Computed values

Within LDA, hexagonal InNaAsH (P6$_{3}$mc) (remark: without LO-TO splitting) is found to have a top optical phonon of 1495 cm-1.
Within r2SCAN, orthorhombic Co$_{5}$Y$_{12}$Sb (Immm) is found to have a bulk modulus of 57 GPa.
Within r2SCAN, MgHgS2 (I-42d) is found to have a largest longitudinal e of 0.48 C/m², a largest longitudinal d of 9.1 pC/N, a largest shear d of 16.7 pC/N, a size of hydrostatic d of 0.0 pC/N, a largest longitudinal g of 82.2 mV m/N and a largest thickness coupling k2 of 2.3 %.
Fm-3m LaMg3(100) on I4mm Pb2ZrTiO6(110) [perovskite (100)] was studied in r²SCAN+rVV10, where its shortest distance across equals 2.09 Å.
Within TPSS, cubic Zn$_{2}$Ni$_{6}$C (Fm-3m) is found to have a density of states within about 0.4 eV of the Fermi level of 0.483 states/eV per atom.
Within r²SCAN with HSE06 band edges, a Cd/AlGaAs$_{2}$(001) stack (remark: this method failed a lab check: a barrier's change between two contacts on one III–V crystal; this method failed a lab check: a barrier's change between two nitrides or other such compounds on Si or Ge) is found to have an electron barrier of 1.35 eV and a hole barrier of 0.39 eV.
Within r²SCAN+rVV10 shifted to the HSE06 gap, orthorhombic Bi$_{2}$AlLiCs$_{2}$ (Ibam) is found to have a calculated onset above band gap of 0.18 eV, an onset of direct absorption at 10 per μm of 1.95 eV, a direct absorption at 589 nm of 13 per μm and an efficiency of an ideal solar cell 0.5 μm thick by direct absorption of 27.5 %.
Within a model fitted to full electron-phonon transport (PBEsol, on bands fitted to HSE06's, with spin-orbit coupling), γ-copper monoiodide (F-43m) is found to have a best power factor with holes, as a mean over directions, by a model fitted to full matrix elements of 19 μW/(cm K²).